First-principles data

La₂MgCBi (space group #123) was studied in r2SCAN+rVV10, where its resistivity × MFP, worst axis equals 27.6 ×10⁻¹⁶ Ω m². Within r2SCAN+rVV10, InTiS₂ (space group #156) is found to have a resistivity × MFP, worst axis of 63.5 ×10⁻¹⁶ Ω m². Within r2SCAN+rVV10, LaTiTe₃ (space group #12) is found to have a resistivity × MFP, worst axis of 271 ×10⁻¹⁶ Ω m² and a degree of spin polarization of the current of 66 %. Within r2SCAN+rVV10, Ba₂CaPd₄Bi₃ (space group #115) is found to have a resistivity × MFP, worst axis of 54.0 ×10⁻¹⁶ Ω m². Ba2Cu4BiSb3 (space group P-4m2) was studied in r²SCAN, where its resistivity × MFP, worst axis equals 62.3 ×10⁻¹⁶ Ω m². Ba₂Mg₁₆Zn (space group #160) was studied in r²SCAN, where its resistivity × MFP, worst axis equals 26.3 ×10⁻¹⁶ Ω m². Within r²SCAN, ZrCo2SiC (space group Cmcm) is found to have a resistivity × MFP, worst axis of 74.0 ×10⁻¹⁶ Ω m². Ca3Cu8Ga (space group R3m) was studied in r²SCAN, where its resistivity × MFP, worst axis equals 19.5 ×10⁻¹⁶ Ω m².